Calculated properties

DFT-HSE06 run on Ag5 Pt1 (P-62m, No. 189) (remark: doubtful: it includes the strain energy of another functional's geometry) finished: formation energy per atom = -0.01 eV/atom
DFT-r2SCAN run on Ca2 Ga4 Ge1 Zn3 (P-4m2, No. 115) finished: 400–700 nm absorption cross section per volume of a sphere in water in the small-particle limit = 11 μm²/μm³, 700–1350 nm absorption cross section per volume of a sphere in water in the small-particle limit = 5.1 μm²/μm³
DFT-r2SCAN run on Al3 Au1 Co2 Zr3 (P-62m, No. 189) finished: electron occupation of the 4d subshell per zirconium atom = 3.1, barycentre of the filled part of the Zr 4d band referenced to the Fermi energy = -2.23 eV, electron occupation of the 3d subshell per cobalt atom = 7.8, barycentre of the filled part of the Co 3d band referenced to the Fermi energy = -2.12 eV, electron occupation of the 5d subshell per gold atom = 9.5, barycentre of the filled part of the Au 5d band referenced to the Fermi energy = -6.36 eV
DFT-r2SCAN run on Ca2Sb2O7 (Imma) finished: ratio of bulk modulus to shear modulus = 1.62, compressional wave velocity = 7.42 km s⁻¹, transverse acoustic velocity = 4.32 km s⁻¹, mean acoustic wave velocity = 4.79 km s⁻¹, Debye temperature θD = 611 K, κ_min = 1.6 W/m·K
DFT-r2SCAN run on Mg1 Ni2 Y6 (Immm, No. 71) finished: resistivity–mean free path product along the worst axis = 34.1 ×10⁻¹⁶ Ω m²
r2SCAN+rVV10 run on SrAg2MgCl6 (R3) finished: energy above the convex hull = 53 meV atom⁻¹, cohesive energy Ec = 3.56 eV/atom, density = 3.66 g/cm^3
DFT-r2SCAN run on Ga1 N1 Ta2 (P63/mmc, No. 194) finished: modulus of rigidity = 110 GPa, elastic modulus = 286 GPa, Poisson ratio = 0.30, density = 13.6 g/cm^3, incompressibility K = 234 GPa, universal anisotropy factor AU = 0.60
HSE06 with spin–orbit coupling run on hexagonal GaTe (P63/mmc, No. 194), conduction-band electrons finished: thermopower at 600 K for a doping level of 1e+18 cm⁻³ = -518 uV/K, thermopower at 600 K for a doping level of 1e+19 cm⁻³ = -323 uV/K, thermopower at 600 K for a doping level of 1e+20 cm⁻³ = -144 uV/K